Simulation summary

With r²SCAN+U, we obtain for SnMoF6 in C2/m a magnetic moment per formula unit of 2.0 μB.
Calculations on TaYN₂ in Pnma, no. 62 with DFT-r2SCAN yield a net magnetic moment of 0.00 μB/formula unit.
Calculations on lithium cuprate (Li₂CuO₂) in C2/m, no. 12 with DFT-HSE06 (remark: the magnetic order is undecided) yield a net moment of 0.00 μB/formula unit.
With DFT-r2SCAN, we obtain for MoTa₇N₈ in P-62m, no. 189 a magnetic moment per formula unit of 0.00 μB.